{"formula": "AgCu3Al12", "sg": "Fmmm", "case": "Fe substituting for Cu (next to 4 Ag and 8 Al), 1 in 6", "xc": "PBEsol+DMFT", "largest lasting magnetic moment of any d shell in the paramagnetic regime [μB]": 0.788, "largest equal-time local magnetic moment of any d shell [μB]": 1.860}
{"formula": "Cu₂Zr₃Hf", "sg": "#99", "xc": "DFT-r2SCAN", "DOS at the Fermi level [per eV per atom]": 0.48}
{"formula": "Mo₂La₂O₇", "sg": "#58", "xc": "r2SCAN+U and HSE06", "wavenumber of the highest-lying longitudinal polar phonon [1/cm]": 801}
{"formula": "K2Be5As4", "sg": "Cmcm", "xc": "r2SCAN shifted to the HSE06 gap", "calculated E_onset − E_g [eV]": 1.05, "direct absorption edge (α = 10 μm⁻¹) [eV]": 3.32, "direct absorption coefficient at 589 nm [per μm]": 0.053, "limiting efficiency of a 0.5-micrometre-thick solar cell based on the direct absorption spectrum [%]": 6.2}
{"formula": "V3Co3Ga2", "sg": "Pn-3m", "xc": "DFT-r2SCAN", "Im ε_inter at ħω = 3 eV": 19, "Im ε_inter at ħω = 5 eV": 8.0}
{"formula": "PbFCl-type zirconium oxysulfide", "xc": "DFT-r2SCAN", "B_0 [GPa]": 179}
{"formula": "Au₃Pd₂La₂", "sg": "#12", "xc": "DFT-r2SCAN", "d_NN(Pd–Au) [Å]": 2.80, "d_NN(La–Pd) [Å]": 2.98}
{"formula": "Bi₄P₂Se₃", "sg": "#164", "xc": "GLLB-SC", "orientationally averaged effective hole mass (harmonic average) [m0]": 0.367}
{"formula": "AlBaBrCl₄", "sg": "#12", "xc": "r2SCAN+rVV10 shifted to the HSE06 gap", "long-wavelength refractive index": 1.64, "high-frequency relative permittivity": 2.68, "n at 589 nm": 1.66, "birefringence in the long-wavelength limit": 0.062, "optical birefringence at 589 nm": 0.068, "Abbe value": 40}
{"formula": "Rh₂TiGe₂", "sg": "#139", "case": "biaxially strained by +3% in the (001) plane, cell otherwise fixed", "xc": "TM", "calculated band gap [eV]": 0.00}
{"formula": "AgPt₄Ca₂Ge₃", "sg": "#115", "xc": "DFT-r2SCAN", "calculated band gap with SOC [eV]": 0.00}
{"formula": "Mg₂TlCs₂F₇", "sg": "#139", "xc": "DFT-r2SCAN", "principal component of the electric field gradient at the magnesium site [×10²¹ V/m²]": -0.96, "Mg-site field-gradient asymmetry parameter": 0.00, "Mg quadrupolar coupling magnitude [MHz]": 4.62, "highest nuclear quadrupole resonance frequency of magnesium [MHz]": 1.39}
{"formula": "quadruple perovskite Fe₄CdCu₃O₁₂", "xc": "r2SCAN+U", "solar absorptance of an opaque sample [%]": 68, "luminous transmittance of a 10 nm thick film [%]": 57, "mean interband ε″ (800–2500 nm)": 9.4}
{"formula": "SnTiO₄", "sg": "#109", "xc": "DFT-HSE06", "ρ [g/cm³]": 5.712, "nearest-neighbor distance averaged over all atoms [Å]": 1.963, "length of lattice vector a [Å]": 6.600, "unit-cell edge length c [Å]": 6.155, "mean interatomic distance between tin and its 6 nearest neighbouring atoms [Å]": 2.049, "mean interatomic distance between titanium and its 6 nearest neighbouring atoms [Å]": 1.969}
{"formula": "Ca2HfZrP4", "sg": "P2/m", "xc": "DFT-r2SCAN", "elastic modulus c46 [GPa]": 20.6}
{"formula": "chalcopyrite cadmium silicon arsenide", "case": "r²SCAN-relaxed geometry", "xc": "HLE17", "calculated minimum direct band gap [eV]": 0.76, "observed": "band gap = 1.55 eV (chalcopyrite, 298 K, direct)"}
{"formula": "P₂Te₃O₁₁", "sg": "#14", "xc": "DFT-r2SCAN", "shear elastic modulus [GPa]": 26.8, "Young's modulus [GPa]": 64.9, "Poisson's ratio σ": 0.21, "ρ [g/cm³]": 4.56, "bulk modulus B [GPa]": 37.1, "elastic anisotropy index Aᵁ": 2.2}
{"formula": "Ag₂BaGeTe₃Se", "sg": "#1", "xc": "r2SCAN+rVV10", "energy above the convex hull [meV/atom]": 30, "cohesive energy [eV/atom]": 3.50, "ρ [g/cm³]": 6.01, "formation enthalpy with spin-orbit coupling [eV/atom]": -0.640}
{"formula": "BaFr₆Cl₈", "sg": "#225", "xc": "DFT-HSE06", "calculated band gap [eV]": 5.71}
{"formula": "TaIr", "sg": "Pmma", "xc": "DFT-r2SCAN", "Ta 5d PDOS at E_F (states/eV/Ta atom)": 0.87, "Ir 5d PDOS at E_F (states/eV/Ir atom)": 0.37}
{"formula": "CuAlTe₂(110) on InP(110)", "xc": "DFT-HSE06", "remark": "this method missed its lab check", "conduction band step from InP to CuAlTe₂ [eV]": 1.24}
{"formula": "orthorhombic CaGe₂O₅", "case": "mobile electrons", "xc": "HSE06+SOC", "Seebeck coefficient S at T = 600 K and doping concentration 1e+18 cm⁻³ [uV/K]": -440, "Seebeck coefficient S at T = 600 K and doping concentration 1e+19 cm⁻³ [uV/K]": -247, "Seebeck coefficient S at T = 600 K and doping concentration 1e+20 cm⁻³ [uV/K]": -89}
{"formula": "RuRbS₂", "sg": "#15", "xc": "r2SCAN+rVV10 shifted to the HSE06 gap", "long-wavelength refractive index": 3.21, "high-frequency relative permittivity": 10.3, "n at 589 nm": 2.61, "birefringence in the long-wavelength limit": 1.159, "optical birefringence at 589 nm": 1.343, "direct absorption edge (α = 1 μm⁻¹) [eV]": 1.14}
{"formula": "HgZnS2", "sg": "Pmn21", "xc": "DFT-r2SCAN", "strongest IR peak position [1/cm]": 236, "intensity of the strongest IR band [km/mol]": 391, "infrared intensity sum [km/mol]": 1280, "wavenumber of the highest-lying longitudinal polar phonon [1/cm]": 327}
{"formula": "TaFe2Ru9Ga6", "sg": "P-31m", "xc": "DFT-r2SCAN", "formation energy per atom [eV/atom]": -0.35}
{"formula": "SbI₃(101̄1) covered by KInTe₂(211)", "xc": "r2SCAN+rVV10", "W_sep [J/m2]": 0.325, "minimum atom–atom distance between film and substrate [Å]": 2.93, "interfacial dipole [eV]": -0.595}
{"formula": "Zn₂Pt₂ScLa", "sg": "#164", "xc": "DFT-r2SCAN", "absorption cross section per unit volume of a small sphere in water from 400 to 700 nm [μm²/μm³]": 20, "absorption cross section per unit volume of a small sphere in water from 700 to 1350 nm [μm²/μm³]": 5.7}
{"formula": "Zn₂K₂SbAs", "sg": "#187", "xc": "r2SCAN+rVV10", "5p-projected electron count per Sb site in the occupied bands": 4.7, "normalized first moment of the occupied Sb 5p projected density of states about the VBM [eV]": -2.18, "4s-projected electron count per As site in the occupied bands": 1.8, "normalized first moment of the occupied As 4s projected density of states about the VBM [eV]": -10.74, "4p-projected electron count per As site in the occupied bands": 4.7, "normalized first moment of the occupied As 4p projected density of states about the VBM [eV]": -2.33}
{"formula": "Ag₂Ir₂Ca₃SrN₂", "sg": "#53", "xc": "r2SCAN+SOC", "formation energy per atom [eV/atom]": -0.61}
{"formula": "CdTlClF₂", "sg": "#99", "xc": "r2SCAN+rVV10 shifted to the HSE06 gap", "long-wavelength refractive index": 1.85, "high-frequency relative permittivity": 3.43, "n at 589 nm": 1.89, "birefringence in the long-wavelength limit": 0.019, "optical birefringence at 589 nm": 0.024, "Abbe value": 28}
{"formula": "InAgLaSr", "sg": "#216", "xc": "DFT-r2SCAN", "absorption cross section per unit volume of a small sphere in water from 400 to 700 nm [μm²/μm³]": 30, "absorption cross section per unit volume of a small sphere in water from 700 to 1350 nm [μm²/μm³]": 6.7}
{"formula": "Ca(100) on Ag₂ZnSnS₄(001)", "xc": "r2SCAN+rVV10 with HSE06 band edges", "remark": "this method failed a lab check: a barrier's change between two metals on one substrate", "E_c − E_F at the interface [eV]": -0.388, "E_F − E_v at the interface [eV]": 1.71}